Compound; Symmetry; Method; Unit cell volume (Z = 2) [Å³]
C13H10N4O5; C2; HSE06+D3; 630.0